First-principles data

- Gd₂Au₅Al₁₀Si₂ (I4/mmm): r2SCAN meta-GGA d ln M/d ln V 0.04, bulk modulus 112 GPa